DFT (r2SCAN) gives Ho3SiS2 (space group Immm) (remark: 4f moments left out) a net spin moment of 0.00 μ_B/atom. DFT (r2SCAN) predicts that Y16Pt7Ge8 (space group Pm) (remark: the magnetic order is undecided) has a net spin moment of 0.03 μ_B/atom.